## CoPtSbO6 (P-31c, trigonal)
r2SCAN+U results
calculated bandgap: 0.0 eV

## Ca2NI (P63/mmc, hexagonal)
hybrid DFT (HSE06) results
calculated bandgap: 3.4 eV

## TiNbV4 (F-43m)
PBEsol+SOC results
calculated bandgap: 0.0 eV

## Y2RhIrSi2 (Pmc21)
hybrid DFT (HSE06) results
calculated bandgap: 0.0 eV